Calculated properties

Task: estimate the HSE result for holes trapped by the film itself in amorphous SiO2 (mean over sites) (remark: this method missed its lab check; a learned potential made the glass; HSE06 spreads holes too much in silica).
Answer: vertical transition level (+1 → 0) relative to the valence band maximum 1.50 eV and vertical trap depth below the conduction band edge for q = +1 → 0 5.99 eV

Task: estimate the HSE result for a vacancy on the O site in Sc0.4O0.6 glass (averaged over sites) (remark: this method missed its lab check; a learned potential made the glass; only 2 of 6 sites gave a value).
Answer: vertical transition level (-1 → -2) relative to the valence band maximum 5.96 eV and vertical trap depth below the conduction band edge for q = -1 → -2 -0.34 eV

Q: What does HSE give for a Pt-for-Al substitution in Al0.4O0.6 glass (averaged over sites) (remark: this method missed its lab check; a learned potential made the glass; only 2 of 6 sites gave a value)?
A: The vertical transition level (-1 → -2) relative to the valence band maximum is 5.82 eV and the vertical trap depth below the conduction band edge for q = -1 → -2 is -0.44 eV.

Task: estimate the HSE result for Cl on O's site in amorphous ZrSiO4 (mean over sites) (remark: this method missed its lab check; a learned potential made the glass; only 2 of 6 sites gave a value).
Answer: vertical transition level (-1 → 0) relative to the valence band maximum 2.21 eV and vertical trap depth below the conduction band edge for q = -1 → 0 3.36 eV

Q: What does HSE give for an Os-for-Hf substitution in Hf0.1818Si0.1818N0.1818O0.4545 glass (averaged over sites) (remark: this method missed its lab check in oxides; a learned potential made the glass; often inside a band)?
A: The vertical transition level (+1 → +2) relative to the valence band maximum is -0.01 eV and the vertical trap depth below the conduction band edge for q = +1 → +2 is 4.40 eV.

Q: What does HSE give for Cu on Zr's site in amorphous ZrO2 (mean over sites) (remark: this method missed its lab check; a learned potential made the glass; only 1 of 6 sites gave a value)?
A: The vertical transition level (-1 → 0) relative to the valence band maximum is 0.22 eV and the vertical trap depth below the conduction band edge for q = -1 → 0 is 5.02 eV.

Q: What does HSE give for a Mn-for-In substitution in In0.4O0.6 glass (averaged over sites) (remark: this method missed its lab check; a learned potential made the glass)?
A: The vertical transition level (+2 → +1) relative to the valence band maximum is 1.90 eV, the vertical trap depth below the conduction band edge for q = +2 → +1 is 0.22 eV, the vertical transition level (0 → +1) relative to the valence band maximum is 0.16 eV, the vertical trap depth below the conduction band edge for q = 0 → +1 is 1.97 eV, the vertical transition level (-1 → 0) relative to the valence band maximum is 1.21 eV and the vertical trap depth below the conduction band edge for q = -1 → 0 is 0.91 eV.

Q: What does HSE give for Lu on Hf's site in amorphous HfO2 (mean over sites) (remark: this method missed its lab check; a learned potential made the glass)?
A: The vertical transition level (0 → -1) relative to the valence band maximum is 2.56 eV and the vertical trap depth below the conduction band edge for q = 0 → -1 is 3.05 eV.

Q: What does HSE give for a N-for-O substitution in Nb0.2857O0.7143 glass (averaged over sites) (remark: this method missed its lab check; a learned potential made the glass)?
A: The vertical transition level (0 → +1) relative to the valence band maximum is 0.35 eV, the vertical trap depth below the conduction band edge for q = 0 → +1 is 3.97 eV, the vertical transition level (0 → -1) relative to the valence band maximum is 3.12 eV, the vertical trap depth below the conduction band edge for q = 0 → -1 is 1.20 eV, the vertical transition level (-1 → 0) relative to the valence band maximum is 0.40 eV and the vertical trap depth below the conduction band edge for q = -1 → 0 is 3.91 eV.

Q: What does HSE give for Re on Si's site in amorphous Si2N2O (mean over sites) (remark: this method missed its lab check in oxides; a learned potential made the glass)?
A: The vertical transition level (-1 → 0) relative to the valence band maximum is 1.54 eV and the vertical trap depth below the conduction band edge for q = -1 → 0 is 3.14 eV.

Task: estimate the HSE result for As on Si's site in amorphous Si4O5N2 (mean over sites) (remark: this method missed its lab check in oxides; a learned potential made the glass; HSE06 spreads holes too much in silica).
Answer: vertical transition level (+1 → 0) relative to the valence band maximum 4.78 eV, vertical trap depth below the conduction band edge for q = +1 → 0 0.67 eV, vertical transition level (0 → -1) relative to the valence band maximum 3.86 eV and vertical trap depth below the conduction band edge for q = 0 → -1 1.60 eV

Task: estimate the HSE result for a H-for-O substitution in Al0.2857Mg0.1429O0.5714 glass (averaged over sites) (remark: this method missed its lab check; a learned potential made the glass; only 2 of 6 sites gave a value).
Answer: vertical transition level (0 → -1) relative to the valence band maximum 5.79 eV and vertical trap depth below the conduction band edge for q = 0 → -1 -0.61 eV